Task: estimate the revTPSS result for MnNi (P4/mmm) (remark: in its own antiferromagnetic order).
Answer: net magnetization 0.00 μ_B/atom

Task: estimate the DFT-PBEsol result for PtNi6Au (P4/mmm) (-2.25% biaxial strain in the (001) plane).
Answer: lattice parameter a 3.539 Å, c 7.429 Å, density 13.28 g/cm3, average nearest-neighbor distance 2.502 Å, minimum distance from Ni to its nearest neighbors 2.502 Å and longest Ni–X distance (X = first-shell neighbor) 2.594 Å

Q: What does DFT-r2SCAN give for CsC2AsH6Se2 (C2/c) (remark: elastically unstable)?
A: The elastic constant C44 is 2.4 GPa, the elastic constant C55 is 3.6 GPa, the elastic constant C66 is 3.4 GPa, the elastic constant C15 is -1.5 GPa, the elastic constant C25 is -1.1 GPa and the elastic constant C35 is -1.2 GPa.

Q: What does r²SCAN with spin–orbit coupling give for electrons in Na5GaGe2 (P21/m) (remark: The undoped crystal's own electrons and holes change the coefficient by 10 μV/K or more up to 10¹⁸ per cm³ at 600 K and up to 10¹⁹ at 900 K, and the second set's often at heavier doping and lower temperature too. Those values hang on the gap, and on giving electrons and holes the same relaxation time. r2SCAN usually makes a gap too narrow. HSE06 gives these bands a gap of 0.38 eV)?
A: The maximum power factor divided by relaxation time at 300 K is 9.9 ×10¹⁰ W/(m K² s), the maximum power factor divided by relaxation time at 600 K is 27 ×10¹⁰ W/(m K² s) and the maximum power factor divided by relaxation time at 900 K is 43 ×10¹⁰ W/(m K² s).

Q: What does r²SCAN with spin–orbit coupling give for Hf2Mn (P-3m1)?
A: The orbital moment of Mn for a-axis magnetisation is -0.035 Bohr magnetons.

Q: What does r²SCAN-L give for Ca2Rh3Sb (R-3m)?
A: The formation energy from the elements is -0.65 eV/atom.

Q: What does DFT-r2SCAN give for Ti2Rh5Sn (Pbam)?
A: The volume-normalized absorption cross section of a small nanosphere in water (400–700 nm) is 6.5 μm²/μm³ and the volume-normalized absorption cross section of a small nanosphere in water (700–1350 nm) is 2.6 μm²/μm³.

Task: estimate the DFT-r2SCAN result for Sc4SeS2 (R-3m).
Answer: electron mean free path–resistivity product λρ_0 46.8 10⁻¹⁶ Ω m², (ρλ)_min (best transport axis) 39.3 10⁻¹⁶ Ω m², ρλ along the worst axis 75.5 10⁻¹⁶ Ω m² and degree of current spin polarization (negative when minority-spin dominated) 0.00 %